Computed values

CdBeSe2 (space group I-42d)
functional: r²SCAN
mean atomic volume: 22.2 Å³/atom